Crystal	Space group	Theory	Cell length a [Å]	Lattice constant c [Å]
LaTiSb2	P4/nmm	DFT-r2SCAN	4.305	11.53